Simulation summary

Within MACE-MPA-0 (machine-learned potential), LiLu2NbO6 (space group R3) is found to have a lowest optical phonon at the zone centre (negative if imaginary) of 103.6 cm⁻¹.

ZnMnF₄ (space group P2₁/c) was studied in r2SCAN+U, where its rms displacement at 298 K (Zn, a) equals 0.087 Å, its rms displacement at 298 K (Zn, b) equals 0.093 Å, its rms displacement at 298 K (Zn, c) equals 0.090 Å, its rms displacement at 298 K (Mn, a) equals 0.097 Å, its rms displacement at 298 K (Mn, b) equals 0.097 Å and its rms displacement at 298 K (Mn, c) equals 0.094 Å.

HfTiAu₂ (space group P4mm) (at p = 2.5 GPa) was studied in DFT (PBEsol), where its volume equals 17 Å³/atom.

Within r2SCAN+rVV10, amorphous Hf74La26 oxynitride with 27% N (remark: a learned potential made the glass; this method failed its lab check; its conductivities tend to be low) is found to have a Allen-Feldman thermal conductivity (100 K) of 0.406 W/(m K), a Allen-Feldman thermal conductivity (150 K) of 0.543 W/(m K), a Allen-Feldman thermal conductivity (200 K) of 0.645 W/(m K), a Allen-Feldman thermal conductivity (250 K) of 0.718 W/(m K), a Allen-Feldman thermal conductivity (400 K) of 0.832 W/(m K) and a Allen-Feldman thermal conductivity (500 K) of 0.867 W/(m K).

AgMg₂AlSe₄ (space group I4̄2m) was studied in r2SCAN+rVV10 and r2SCAN, where its electron Frohlich coupling equals 0.508, its electron polaron binding equals 20 meV, its electron polaron mass equals 0.21 m_e, its hole Frohlich coupling equals 1.60, its hole polaron binding equals 64 meV and its hole polaron mass equals 2.5 m_e.

PtSnTe (space group Pca2₁) was studied in r2SCAN+rVV10, where its bulk modulus equals 112 GPa.

Within r2SCAN meta-GGA, Sr2Pd5Sn4 (space group Fmmm) is found to have a colour CIELAB (L*) of 73, a colour CIELAB (a*) of 3, a colour CIELAB (b*) of 4 and a colour CIELAB (C*) of 5.

Within r2SCAN meta-GGA, RbAsH₂ (space group Pmmn) is found to have an electrons per atom (filled shells, H 1s) of 1.0 and a band centre from the valence band top (filled shells, H 1s) of -6.20 eV.